amorphous Ge2As3Se5, electrons trapped by the film itself, mean over sites | HSE06 (remark: this method missed its lab check; a learned potential made the glass) | effective correlation energy U (charge -1): -0.12 eV
a-La–Al–O (20 at.% La, 20 at.% Al and 60 at.% O), Ga incorporated on the La site, average over sites | HSE06 (remark: this method failed its lab check; a learned potential made the glass) | effective correlation energy U (charge -1): -0.70 eV
amorphous Al3O3N, Cl on O's site, mean over sites | HSE06 (remark: this method failed its lab check in oxides; a learned potential made the glass; only 1 of 6 sites gave a value) | effective correlation energy U (charge 0): -0.37 eV
amorphous Si3N4, interstitial Pt, mean over sites | HSE06 (remark: this method failed its lab check in oxides; a learned potential made the glass) | effective correlation energy U (charge +1): -0.01 eV | effective correlation energy U (charge 0): 2.72 eV